First-principles data

Calculations on LiBe₂AlO₄ (P3̄m1) with r²SCAN yield a total magnetic moment per formula unit of 0.00 μB.
With r²SCAN, we obtain for Zr10CoSb5 (I422) a total spin moment of 1.55 μB/formula unit.
With SCAN, we obtain for L12 CrPt₃ a magnetic moment of 3.17 μB/formula unit.
With PBEsol, we obtain for CaHfNi₁₀ (P6/mmm) (remark: another spin order may be lower) a net moment of 2.54 μB/formula unit.